## La(SeO3)Cl (Pnma)
r2SCAN shifted to the HSE06 gap results
threshold energy for direct absorption of 1 per micrometer: 6.13 eV
calculated offset of the absorption onset above the band gap: 0.04 eV
threshold energy for direct absorption of 10 per micrometer: 6.14 eV
α_dir(589 nm): 0.00 per μm
limiting efficiency of a 0.5-micrometre-thick solar cell based on the direct absorption spectrum: 0.0 %

## Ra2LaBiO6 (R-3, no. 148)
r2SCAN shifted to the HSE06 gap results
threshold energy for direct absorption of 1 per micrometer: 4.06 eV
calculated offset of the absorption onset above the band gap: 0.45 eV
threshold energy for direct absorption of 10 per micrometer: 4.32 eV
α_dir(589 nm): 0.00 per μm
limiting efficiency of a 0.5-micrometre-thick solar cell based on the direct absorption spectrum: 0.1 %

## Bi2MnFeO6 (P1, no. 1)
r2SCAN+U shifted to the HSE06 gap results
threshold energy for direct absorption of 1 per micrometer: 2.93 eV
calculated offset of the absorption onset above the band gap: 0.22 eV
threshold energy for direct absorption of 10 per micrometer: 3.48 eV
α_dir(589 nm): 0.00 per μm
limiting efficiency of a 0.5-micrometre-thick solar cell based on the direct absorption spectrum: 4.6 %

## BaBiAtO6 (P312, no. 149)
r2SCAN shifted to the HSE06 gap results
threshold energy for direct absorption of 1 per micrometer: 3.17 eV
calculated offset of the absorption onset above the band gap: 0.24 eV
threshold energy for direct absorption of 10 per micrometer: 3.18 eV
α_dir(589 nm): 0.00 per μm
limiting efficiency of a 0.5-micrometre-thick solar cell based on the direct absorption spectrum: 1.9 %

## KGdP2O7·2H2O (P2_1/c, no. 14)
r2SCAN shifted to the HSE06 gap results
threshold energy for direct absorption of 1 per micrometer: 6.87 eV
calculated offset of the absorption onset above the band gap: 0.04 eV
threshold energy for direct absorption of 10 per micrometer: 8.55 eV
α_dir(589 nm): 0.00 per μm
limiting efficiency of a 0.5-micrometre-thick solar cell based on the direct absorption spectrum: 0.0 %

## Rb2GeO2Se (C2/m, no. 12)
r2SCAN+rVV10 shifted to the HSE06 gap results
threshold energy for direct absorption of 1 per micrometer: 3.88 eV
calculated offset of the absorption onset above the band gap: 0.18 eV
threshold energy for direct absorption of 10 per micrometer: 5.12 eV
α_dir(589 nm): 0.00 per μm
limiting efficiency of a 0.5-micrometre-thick solar cell based on the direct absorption spectrum: 0.3 %

## Hf7SiO16 (P-1)
r2SCAN shifted to the HSE06 gap results
threshold energy for direct absorption of 1 per micrometer: 6.33 eV
calculated offset of the absorption onset above the band gap: 0.19 eV
threshold energy for direct absorption of 10 per micrometer: 6.69 eV
α_dir(589 nm): 0.00 per μm
limiting efficiency of a 0.5-micrometre-thick solar cell based on the direct absorption spectrum: 0.0 %

## PbMg3(CO3)4 (R32, no. 155)
r2SCAN shifted to the HSE06 gap with spin–orbit coupling results
threshold energy for direct absorption of 1 per micrometer: 5.25 eV
calculated offset of the absorption onset above the band gap: 0.01 eV
threshold energy for direct absorption of 10 per micrometer: 5.49 eV
α_dir(589 nm): 0.00 per μm
limiting efficiency of a 0.5-micrometre-thick solar cell based on the direct absorption spectrum: 0.0 %